First-principles data

When LiRhGeO4 [Imma] (element: Li) is calculated with r2SCAN, the average binding energy of the Li atoms is 4.72 eV/atom, the mean deinsertion voltage from the starting composition to the Li-free host is 4.72 V, the volume change upon lithium uptake relative to the lithium-free structure is -0.1 %, the ΔE vs. competing phases (all Li extracted) is 213 meV/atom and the average voltage for complete lithium deintercalation is 4.72 V.